DFT results

We ran HSE06 on AgRh(CO3)2 in R-3 and found that its computed band gap is 3.51 eV.